Computed values

| formula | space group | theory | result |
|---|---|---|---|
| Pd9AgSb2 | P4/mmm | r²SCAN | E_above_hull 27 meV per atom; atomisation energy per atom 4.02 eV per atom; DOS at EF 0.48 per eV per atom; bare Sommerfeld coefficient 13.7 mJ/(mol K²); density 11.34 g/cm^3; ΔEf with SOC -0.281 eV per atom |
| NbFeAs | Pnma | r²SCAN | Cv(50 K) 17.1 J/(mol K); Cv(100 K) 43.8 J/(mol K); Cv(200 K) 64.2 J/(mol K); Cv(298 K) 69.6 J/(mol K); Cv(600 K) 73.5 J/(mol K); Cv(1000 K) 74.4 J/(mol K) |
| TiSi3O8 | Cmmm | r²SCAN | lowest q = 0 optical phonon frequency ν_opt (minus sign if imaginary) 170.0 cm-1; mean linear expansion coefficient α at 300 K 4.375 ppm/°C; overall Grueneisen parameter (T = 300 K) 1.246; molar heat capacity at constant pressure and 300 K 182.5 J/(mol K); entropy (298.15 K) 118.36 J/(mol K) |
| ordered Mg0.8Zn0.2S | R3m | r2SCAN, harmonic | high-to-low edge ratio of the lowest-lying vibrational band gap at the r2SCAN level (1 if no gap opens) 1; zero-point energy (ZPE) calculated with r2SCAN 44.9 meV per atom; vib. entropy (298 K, r2SCAN) 52.4 J/(mol K) |
| TaNb2AuC2S | R3m | r2SCAN, harmonic, at constant volume | harmonic heat capacity CV at 298 K (r2SCAN) 140.7 J/(mol K) |
| Pd4Cu4Au | I4/mmm | r²SCAN | E_above_hull 51 meV per atom; atomisation energy per atom 4.02 eV per atom; DOS at EF 0.50 per eV per atom; bare Sommerfeld coefficient 10.53 mJ/(mol K²); density 11.73 g/cm^3; ΔEf with SOC -0.086 eV per atom |
| TaV2Co5 | I4/mmm | r²SCAN | E_above_hull 54 meV per atom; atomisation energy per atom 5.20 eV per atom; DOS at EF 0.74 per eV per atom; bare Sommerfeld coefficient 14.00 mJ/(mol K²); density 9.73 g/cm^3; ΔEf with SOC -0.083 eV per atom |
| MnCoGa | I4mm | a learned potential, harmonic, at constant volume, without any electrons' part, on a structure that the potential relaxed and DFT didn't | harmonic heat capacity at 298 K by a learned potential 69.9 J/(mol K) |